Simulation summary

ordered Mg₀.₂Hg₀.₈Se in P3m1 was studied in r²SCAN+rVV10, where its computed E_gap with SO coupling equals 0.00 eV.
Ga3PSe3 in Pmn21 (at 600 K) was studied in r2SCAN, where its 50% thermal conductivity accumulation frequency at 100 nm grain size equals 58 cm⁻¹ and its 90% thermal conductivity accumulation frequency at 100 nm grain size equals 119 cm⁻¹.
Within r2SCAN, CaGeIrO₆ in P3̄1c is found to have a CBM effective mass of 2.00 m_0.
Within r2SCAN, NiRhPd in Pmm2 is found to have an ω_p of 4.99 eV, a Fermi-surface rms average of v_F of 3.32 ×10⁵ m/s, a resistivity–mean free path product (ρλ) of 7.62 ×10⁻¹⁶ Ω m², an ω_p,min of 4.42 eV, a largest principal plasma frequency of 5.64 eV and an electrical resistivity times electron mean free path (ρ·λ) for transport along the best axis of 5.67 ×10⁻¹⁶ Ω m².